Computed values

PET-MAD-S 1.6 (machine-learned potential) predicts that RuTi4Al5 (space group P4/mmm) has a conventional cell volume of 156.9 Å³ and a number of atoms in the cell of 10. DFT (r2SCAN) gives tetragonal InRu2Hf (space group P4/mmm) a conventional cell volume of 65.89 Å³ and a number of atoms in the cell of 4. r2SCAN+rVV10 predicts that hexagonal Co2TaAs3 (space group P-6) has a conventional cell volume of 274.3 Å³, a number of formula units Z of 3 and a volume per atom of 15.24 Å³. HISS predicts that rhombohedral PtSe (space group R3m) has a conventional cell volume (hexagonal axes) of 337.5 Å³, a number of formula units Z of 9 and a volume per atom of 18.75 Å³. SevenNet-0 (machine-learned potential) predicts that orthorhombic SnZr2Ba3O9 (space group Cmmm) has a conventional cell volume of 454.9 Å³ and a number of formula units Z of 2. r2SCAN+rVV10 gives trigonal Sn4CdTe5 (space group P3m1) a conventional cell volume of 655.4 Å³ and a number of formula units Z of 2. DFT (r2SCAN) predicts that orthorhombic Ge2SiC2 (space group Ima2) has a conventional cell volume (Z = 4) of 265.5 Å³. DFT-PBEsol predicts that Ti5In4Al (space group P4/mmm) has a conventional cell volume (10 atoms) of 178.8 Å³ and a volume per atom of 17.88 Å³. TPSS gives rhombohedral PtRu (space group R-3m) a conventional cell volume (hexagonal axes) of 86.53 Å³ and a number of atoms in the cell of 6. DFT (r2SCAN) gives tetragonal Ti2SiN4 (space group P-42m) a conventional cell volume (Z = 1) of 85.47 Å³. MACE-MPA-0 (machine-learned potential) predicts that tetragonal CuBO2 (space group I-42d) has a conventional cell volume (Z = 4) of 135.3 Å³ and a volume per atom of 8.456 Å³. DFT (r2SCAN) predicts that tetragonal molybdenum monocarbide (MoC) (space group I41md) has a conventional cell volume (Z = 4) of 82.72 Å³.